Computed values

Boltzmann equation in r²SCAN predicts that trigonal SrCa₂P₂ in P3̄m1 has a share of the lattice thermal conductivity that is tunnelling between modes at 300 K by the Boltzmann equation in r2SCAN of 3.06 %, a ratio of the best direction's lattice thermal conductivity to the worst's at 300 K by the Boltzmann equation in r2SCAN of 1.21, a lattice thermal conductivity in its worst direction at 300 K by the Boltzmann equation in r2SCAN of 3.72 W/(m K), a mean width of the phonons, as a share of their frequency, at 300 K by the Boltzmann equation in r2SCAN of 1.91 %, a mean lattice thermal conductivity at 300 K by the Boltzmann equation in r2SCAN of 4.24 W/(m K) and a mean lattice thermal conductivity in r2SCAN at 300 K in grains of 20 nm of 1.89 W/(m K).

Boltzmann equation in r²SCAN+rVV10 predicts that monoclinic AgCdInSe₃ in Cm has a share of the lattice thermal conductivity that is tunnelling between modes at 300 K by the Boltzmann equation in r2SCAN of 12.79 %, a ratio of the best direction's lattice thermal conductivity to the worst's at 300 K by the Boltzmann equation in r2SCAN of 1.61, a lattice thermal conductivity in its worst direction at 300 K by the Boltzmann equation in r2SCAN of 0.63 W/(m K), a mean width of the phonons, as a share of their frequency, at 300 K by the Boltzmann equation in r2SCAN of 5.26 % and a mean lattice thermal conductivity in r2SCAN with dispersion forces at 300 K of 0.781 W/(m K).

Boltzmann equation in r²SCAN gives Gd4Al4O11 in Pm a share of the lattice thermal conductivity that is tunnelling between modes at 300 K by the Boltzmann equation in r2SCAN of 9.52 % and a mean width of the phonons, as a share of their frequency, in r2SCAN at 300 K of 2.0 %.

Boltzmann equation in r²SCAN predicts that chalcopyrite BeGeP₂ has a share of the lattice thermal conductivity that is tunnelling between modes at 300 K by the Boltzmann equation in r2SCAN of 0.36 %, a ratio of the best direction's lattice thermal conductivity to the worst's at 300 K by the Boltzmann equation in r2SCAN of 1.05, a lattice thermal conductivity in its worst direction at 300 K by the Boltzmann equation in r2SCAN of 66.55 W/(m K), a mean width of the phonons, as a share of their frequency, at 300 K by the Boltzmann equation in r2SCAN of 0.21 %, a mean lattice thermal conductivity at 300 K by the Boltzmann equation in r2SCAN of 67.73 W/(m K) and a mean lattice thermal conductivity in r2SCAN at 300 K in grains of 20 nm of 6.74 W/(m K).

Boltzmann equation in r²SCAN+rVV10 predicts that monoclinic Sn₃Te₂Se in Cm has a share of the lattice thermal conductivity that is tunnelling between modes at 300 K by the Boltzmann equation in r2SCAN of 24.64 %, a ratio of the best direction's lattice thermal conductivity to the worst's at 300 K by the Boltzmann equation in r2SCAN of 1.18, a lattice thermal conductivity in its worst direction at 300 K by the Boltzmann equation in r2SCAN of 1.17 W/(m K), a mean width of the phonons, as a share of their frequency, at 300 K by the Boltzmann equation in r2SCAN of 4.79 % and a mean lattice thermal conductivity at 300 K by the Boltzmann equation in r2SCAN of 1.28 W/(m K).